DFT results

compound & space group & theory & remark & DMFT-calculated specific electrical resistance at 600 K [μΩ·cm] & DFT+DMFT thermopower S(600 K) [uV/K] \\
\hline
ZrCo4Al & F-43m & r²SCAN+DMFT at 600 K with a fixed double counting, paramagnetic, with an assumed rate for phonons & with mostly assumed scattering & 75 & -41.3 \\